NbSn2Bi (P4/nmm) | r²SCAN+rVV10 | magnetic moment 0.00 μB/formula unit
orthorhombic germanium monosulfide | DFT (PBEsol) | magnetic moment 0.00 μB/formula unit
SrAg2H (P-6m2) | DFT (r2SCAN) | magnetic moment 0.00 μB/formula unit
Pd5Ni (P4/mmm) | DFT (r2SCAN) | magnetic moment 2.60 μB/formula unit
Ta2VO6 (C2/m) | r²SCAN+rVV10 (remark: other calculations of this phase find no net moment) | magnetic moment 3.00 μB/formula unit
FePdP (P4/nmm) | r²SCAN-L (remark: other calculations of this phase find no net moment) | magnetic moment 0.81 μB/formula unit
NaVO2 (C2/m) | DFT (PBE) | magnetic moment 0.00 μB/formula unit
LiLu5Ti2O12 (P-1) | r²SCANh | magnetic moment 0.00 μB/formula unit
Y3Ru (Pnma) | DFT (r2SCAN) | magnetic moment 0.00 μB/formula unit
Fe2HfAl (Fm-3m) | DFT (r2SCAN) | magnetic moment 0.00 μB/formula unit
FeCo3Ge (Cmcm) | DFT-LDA | magnetic moment 6.45 μB/formula unit
Gd2Ni2Pb (Cmmm) | DFT (r2SCAN) | magnetic moment 0.00 μB/formula unit
BaCaV2Ni2Sb4 (C222) | mBEEF (remark: another spin order may be lower) | magnetic moment 3.45 μB/formula unit
rubidium indium molybdate (RbInMo2O8) (P-3m1) | DFT (r2SCAN) | magnetic moment 0.00 μB/formula unit
Mn3PtS6 (C2/m) | DFT (r2SCAN) | magnetic moment 0.00 μB/formula unit
Mg4NiS5 (R-3m) | DFT (r2SCAN) (remark: the magnetic order is undecided) | magnetic moment 2.0 μB/formula unit
Mn2TaSe6 (C2/m) | r²SCAN+rVV10 | magnetic moment 6.83 μB/formula unit
Ba2MnAlN3 (C2/c) | DFT (r2SCAN) | magnetic moment 0.00 μB/formula unit
NiIrBe2 (Fm-3m) | DFT (r2SCAN) | magnetic moment 0.00 μB/formula unit
Mg6In2N (P4/mmm) | DFT (r2SCAN) | magnetic moment 0.00 μB/formula unit
Mn2(AsO4)(OH) (Pnnm) | r²SCAN+U | magnetic moment 0.00 μB/formula unit
Ce2TeSeF2 (P4mm) | MS-B86bl (remark: another spin order may be lower) | magnetic moment 2.00 μB/formula unit
AuPH2 (R32) | r²SCAN+rVV10 | magnetic moment 0.00 μB/formula unit
AgSn2As3 (Cc) | r²SCAN+rVV10 | magnetic moment 0.00 μB/formula unit